Computed values

Calculations on B2 TiCo (space group Pm-3m) with r2SCAN+rVV10 yield a total spin moment per formula unit of 0.89 μB.
Calculations on Cu1 Li2 Nd1 O1 S1 Se1 (space group Pmmn) with r2SCAN+rVV10 (remark: 4f moments left out) yield a total spin moment per formula unit of 0.00 μB.
Calculations on Rb3NiO3 (space group P21/c) with PBE+U yield a total spin moment per formula unit of 0.00 μB.
Calculations on Na2 Pa1 S4 Y1 (space group P2/m) with DFT-r2SCAN yield a total spin moment per formula unit of 0.00 μB.
Calculations on Eu1 Pb1 Te2 (space group R-3m) with DFT-PBE (remark: another spin order may be lower) yield a total spin moment per formula unit of 7.00 μB.
Calculations on Ac2 Fe1 Mg1 O6 (space group C2/m) with r2SCAN+U yield a total spin moment per formula unit of 4.0 μB.
With r2SCAN+U, we obtain for Cr1 Gd1 O3 (space group Imma) a total spin moment per formula unit of 0.00 μB.
Calculations on As2 Ga2 Rb3 (space group Immm) with DFT-r2SCAN yield a total spin moment per formula unit of 0.00 μB.
Calculations on Ir3 Sn2 Y1 (space group Pmmn) with DFT-r2SCAN yield a total spin moment per formula unit of 0.00 μB.
With DFT-r2SCAN, we obtain for Au3 Ge1 Sb3 Tb3 (space group R3c) (remark: 4f moments left out) a total spin moment per formula unit of 0.00 μB.
With SOGGA, we obtain for Ce2O2Te (space group P-3m1) (remark: another spin order may be lower) a total spin moment per formula unit of 1.98 μB.
Calculations on Mn2 S3 (space group R-3c) with MGGAC yield a total spin moment per formula unit of 0.00 μB.
Calculations on Re1 S3 Se1 Ti1 (space group P3m1) with DFT-r2SCAN (remark: another spin order may be lower) yield a total spin moment per formula unit of 0.78 μB.
Calculations on As4 Ge1 Mn3 Rb2 (space group C222) with DFT-PBE (remark: another spin order may be lower) yield a total spin moment per formula unit of 5.0 μB.
Calculations on Li1 Nb7 O12 (space group P2₁/c) with DFT-r2SCAN yield a total spin moment per formula unit of 0.00 μB.
Calculations on Zr5FeZn4 (space group P4/mmm) with DFT-r2SCAN yield a total spin moment per formula unit of 0.00 μB.
Calculations on Co1 H6 In1 Na2 (space group Fm-3m) with DFT-r2SCAN yield a total spin moment per formula unit of 0.00 μB.
Calculations on Ba1 Mn2 P2 (space group I4/mmm) with BEEF-vdW (remark: in its own antiferromagnetic order) yield a total spin moment per formula unit of 0.00 μB.
With DFT-r2SCAN, we obtain for Al3 O8 V3 (space group R3m) a total spin moment per formula unit of 0.00 μB.
With r2SCAN+rVV10, we obtain for In27BiP26 (space group F-43m) a total spin moment per formula unit of 0.00 μB.
Calculations on BaSrZnWO6 (space group F-43m) with DFT-HSE06 yield a total spin moment per formula unit of 0.00 μB.
Calculations on Li2 Se2 V1 (space group P-4m2) with WC (remark: another spin order may be lower) yield a total spin moment per formula unit of 3.00 μB.
Calculations on Al1 Cu2 Li1 (space group Fm-3m) with DFT-r2SCAN yield a total spin moment per formula unit of 0.00 μB.
Calculations on Hf1 O9 V3 (space group Ama2) with DFT-HSE06 (remark: the magnetic order is undecided) yield a total spin moment per formula unit of 1.00 μB.